Calculated properties

According to DFT (r2SCAN), In3Al3As4P2 in #8 has a hole eff. mass (directional harmonic avg.) of 0.251 mₑ. According to DFT (PBEsol), InAl2GaPSb3 in #8 (remark: doubtful: the gap is so narrow that the bands may be inverted) has a hole eff. mass (directional harmonic avg.) of 0.124 mₑ.